Computed values

PBEsol gives Au6SnBi (Pmm2) a unit cell volume (Z = 1) of 157.6 Å³.

r²SCAN+rVV10 predicts that CsTl2U3Se8 (Cm) has a unit cell volume of 1001 Å³, a number of formula units Z of 2 and a volume per atom of 35.75 Å³.

PET-OMat-S (machine-learned potential) gives Ga4N3As (Pmm2) a unit cell volume of 112.7 Å³ and a number of formula units Z of 1.

PBEsol gives Mg2AsI (P3m1) a unit cell volume (Z = 1) of 105.4 Å³.

r2SCAN gives TiPt3Cu2 (Cmmm) a unit cell volume (Z = 2) of 167.6 Å³ and a volume per atom of 13.97 Å³.

r²SCAN+rVV10 predicts that LiAlSiS4 (Pc) has a unit cell volume of 291.1 Å³ and a number of atoms in the cell of 14.

MACE-MPA-0 (machine-learned potential) gives MgAl2ZrO6 (Imm2) a unit cell volume (20 atoms) of 196.9 Å³ and a volume per atom of 9.847 Å³.

PBE gives SbNb2PO10 (Pm) a unit cell volume (Z = 1) of 206.2 Å³.